Calculated properties

| compound | symmetry | case | functional | remark | result |
|---|---|---|---|---|---|
| Rh₆FeMn₅ | Immm | - | DFT (r2SCAN) | - | volume 13.9 Å3/atom |
| In₂F₃ | C2/m | (001)-plane biaxial strain: +1.5%, cell clamped out of plane | DFT-PBEsol | - | calculated E_gap 1.12 eV |
| UCa₂K₃Te₆ | C2/m | - | r2SCAN+rVV10 shifted to the HSE06 gap | - | calculated absorption onset relative to the band gap 0.06 eV; threshold energy for direct absorption of 10 per micrometer 1.77 eV; direct optical absorption coefficient α at λ = 589 nm 9.7 per μm; ideal solar cell efficiency for a 0.5 μm thick absorber with direct absorption only 28.5 % |
| Ti₂La₄O₄Se₅ | Cmc2₁ | - | DFT (r2SCAN) | - | energy above the hull (EAH) 0.0 meV per atom; atomization energy per atom 6.08 eV per atom; mass per unit volume 5.94 g/cc |
| PtCa₂ | Fm-3m | - | DFT (r2SCAN) | - | λ_dip (reflectance) 420 nm; reflectivity at the dip wavelength 17 % |
| Ca₃C₃Se | Cmmm | - | DFT (r2SCAN) | - | electric field gradient V_zz at Se -6.90 ×10²¹ V/m²; quadrupole asymmetry parameter for selenium 0.15 |
| Al₂Cu₂TeS₃ | C2 | - | hybrid DFT (HSE06) | - | calculated E_gap 2.38 eV |
| Sc₃CNS | P-3m1 | - | DFT (r2SCAN) | - | bulk modulus B 147 GPa |
| Pd4AuGaP | P4/mmm | - | hybrid DFT (HSE06) | - | frequency of the lowest Γ-point optical mode (negative values denote imaginary frequencies) 74.87 1/cm |
| SnN2S2 | C2/m | - | r2SCAN+rVV10 | - | modulus of rigidity (G) 13.0 GPa; modulus of elasticity in tension 32.0 GPa; Poisson's coefficient ν 0.23; mass per unit volume 3.18 g/cc; bulk modulus B 11.9 GPa; universal elastic anisotropy (A_U) 9.1 |
| VTi₂C₃ | Immm | - | DFT (r2SCAN) | - | reflectance at 450 nm 54 %; reflectance at 550 nm 48 %; reflectance at 633 nm 47 %; reflectance at 650 nm 46 % |
| WC-type NbN | - | - | DFT (r2SCAN) | - | temperature derivative of thermal pressure in the a direction at 300 K 4.2 MPa/K; ∂P_b/∂T at constant strain at 300 K 4.2 MPa/K; ∂P_c/∂T at constant strain at 300 K 4.5 MPa/K |
| Na2SnGeBr6 | R3 | 119Sn Mössbauer spectrum | r2SCAN+rVV10 | - | isomer shift (IS) at the Sn site relative to CaSnO₃ or SnO₂ 3.92 mm/s; electric quadrupole splitting at the tin nucleus 0.59 mm/s; electric field gradient V_zz at Sn -7.07 ×10²¹ V/m²; quadrupole asymmetry parameter for tin 0.00 |
| SnIn₂C | P6₃/mmc | - | DFT (r2SCAN) | - | mass per unit volume 7.520 g/cc; average nearest-neighbor distance 2.583 Å; length of lattice vector a 3.524 Å; c lattice constant 14.80 Å; average distance from the C site to its 6 nearest neighbors 2.377 Å |
| Nb₂SrO₄ | Pbcm | holes | HSE06 + SOC | - | Seebeck coefficient at 600 K and a carrier concentration of 1e+18 cm⁻³ 529 μV/K; Seebeck coefficient at 600 K and a carrier concentration of 1e+19 cm⁻³ 333 μV/K; Seebeck coefficient at 600 K and a carrier concentration of 1e+20 cm⁻³ 152 μV/K; Seebeck coefficient at 600 K and a carrier concentration of 1e+21 cm⁻³ 49 μV/K |
| C₂₄H₃₄N₄NiS₄ | P-1 | - | r2SCAN+rVV10 | - | occupation n_2p per N atom 3.0; centroid of the occupied N 2p PDOS (E_VBM = 0) -5.05 eV; occupation n_1s per H atom 0.7; centroid of the occupied H 1s PDOS (E_VBM = 0) -6.12 eV; occupation n_3d per Ni atom 8.8; centroid of the occupied Ni 3d PDOS (E_VBM = 0) -1.01 eV |
| AlPtNb₆ | Pm-3 | - | DFT (r2SCAN) | - | electric field gradient V_zz at Nb 8.64 ×10²¹ V/m²; quadrupole asymmetry parameter for niobium 0.41; size of the Nb NMR quadrupolar coupling C_Q 66.9 MHz; highest-frequency Nb NQR line 11.0 MHz; electric field gradient V_zz at Pt 0.00 ×10²¹ V/m²; electric field gradient V_zz at Al 0.00 ×10²¹ V/m² |
| Li2WO3(TeO3) | P21/c | - | BLYP | - | formation energy -1.98 eV per atom |
| AlInP₂(001) [zincblende (100)] with a magnesium germanium phosphide (001) overlayer, lattice match 2 | - | - | r2SCAN+rVV10 | not checked against measurements | valence band step from AlInP₂ to MgGeP₂ 0.03 eV; conduction band step from AlInP₂ to MgGeP₂ -0.09 eV |
| Ca10CuAg | I4/mmm | +2.4% biaxial strain in the (110) plane | DFT (r2SCAN) | - | frequency of the lowest Γ-point optical mode (negative values denote imaginary frequencies) 43.43 1/cm |
| Ti₃CrS₈ | R-3m | - | r2SCAN+rVV10 | - | normalized volume derivative of the magnetic moment, (V/M)(dM/dV) 0.17; bulk modulus B 29.9 GPa |
| Pd₄TiHf₂As₄ | Pm | - | DFT (r2SCAN) | - | N(E_F) 0.13 per eV per atom |
| cadmium cyanamide (01-12) on top of cubic carbon(100) | - | - | r2SCAN+rVV10 | - | shortest interfacial contact distance 1.43 Å; dipole potential step across the interface -0.94 eV |
| Mg₂PN₃ | Cmc2₁ | S substitutional on N, 8b site (0.14, 0.2, 0.55), under growth conditions most favorable to the defect | r2SCAN with HSE06 band edges | - | formation energy at the VBM for charge state +1 0.43 eV; formation energy at the VBM for charge state 0 4.22 eV; formation energy at the VBM for charge state -1 7.19 eV |